First-principles data

r2SCAN+rVV10 with HSE06 band edges run on tetragonal TmOI (001)/rhombohedral Ba3Nb2O8 (01-12) heterojunction (remark: 4f levels left out) finished: valence-band edge of TmOI above that of Ba3Nb2O8 = 0.18 eV, conduction-band edge of TmOI above that of Ba3Nb2O8 = -2.00 eV
r2SCAN run on NaScBi2O6 (space group R3) finished: cell length a = 5.604 Å, c lattice constant = 15.48 Å, density = 6.885 g/cm^3, avg. NN distance r_NN = 2.134 Å
r2SCAN run on Sr2CuTeO6 (space group I4/m), (101) surface finished: surface energy = 1.02 J/m²
r2SCAN run on Ba2PaN3 (space group C2/m, No. 12) finished: electron effective mass = 1.00 m0
r2SCAN + spin-orbit coupling run on Co2FeGe (space group P4/mmm, No. 123) finished: cobalt orbital moment m_orb for S ∥ c = 0.047 μB, orbital magnetic moment of cobalt with spins along the a axis = 0.044 μB
r2SCAN run on Ta4SiB (space group P4/mcc) finished: stiffness coefficient c11 = 438 GPa, stiffness coefficient c12 = 141 GPa, stiffness coefficient c13 = 152 GPa, stiffness coefficient c33 = 412 GPa, stiffness coefficient c44 = 178 GPa, stiffness coefficient c66 = 174 GPa
SCAN run on UCdO4 (space group Cmmm, No. 65), +2.4% axial strain along [001] at fixed cross-section finished: E(ε) − E(0) = 8.359 meV atom⁻¹, stress along the uniaxial loading direction (positive for tension) = 8.112 GPa
r2SCAN run on Mn3Am2Sb4S12 (space group C2/m, No. 12) (remark: One compound that might be among its lowest competing phases, Am6Sb6S17 (structure by analogy, space group P2_12_12_1, with 116 atoms in its primitive cell), went uncalculated, so the energy above the hull may be too low) finished: energy above hull (E_hull) = 17 meV atom⁻¹
the study of adsorption in HSE06 (starting from r2SCAN's structures) run on La2Ni4GaGe3 (space group P-4m2, No. 115), (112)-oriented surface finished: hydrogen adsorption energy calculated with the HSE06 hybrid functional = -0.52 eV, HSE06 adsorption energy of CO = -1.469 eV, atomic hydrogen adsorption energy minus CO adsorption energy with the HSE06 hybrid functional = 0.95 eV
r2SCAN run on MnCuAuZn (space group F-43m, No. 216) finished: density of states at the Fermi energy including spin-orbit interaction = 0.36 per eV per atom
r2SCAN run on Ni7PdSi8 (space group P-1, No. 2), isolated Zn solute atom finished: solution energy of Zn = 0.14 eV, heat of solution of zinc at its solubility limit = 0.37 eV, lattice volume change per dissolved zinc atom = 0.8 Å^3
r2SCAN+U run on BaV13O18 (space group P-1) finished: stiffness coefficient c45 = -9.2 GPa, stiffness coefficient c46 = 18.5 GPa, stiffness coefficient c56 = 12.4 GPa
HSE06 run on delafossite YCuO2 (space group R-3m, No. 166), Y vacancy defect finished: (-2/-3) defect level above the top of the valence band = 0.90 eV, (-2/-3) defect level below the bottom of the conduction band = 3.01 eV
r2SCAN run on PbZn4SiTeO10 (space group Pnma) finished: Si 3p electron count per atom (filled states) = 0.9, occupied Si 3p band center relative to the valence band maximum = -4.55 eV, Te 5s electron count per atom (filled states) = 0.7, occupied Te 5s band center relative to the valence band maximum = -9.81 eV, Te 5p electron count per atom (filled states) = 1.2, occupied Te 5p band center relative to the valence band maximum = -5.57 eV
r2SCAN+rVV10 run on orthorhombic YScO3 (100) on top of cubic CaF2 (110) finished: work of separation = 1.19 J/m², shortest film–substrate distance = 2.17 Å, interface dipole barrier = 1.96 eV
HSE06 run on YF3 (space group Pnma), Pd migration by the interstitial mechanism, orthorhombic, charge 0 finished: migration energy along [0 1 0] = 0.54 eV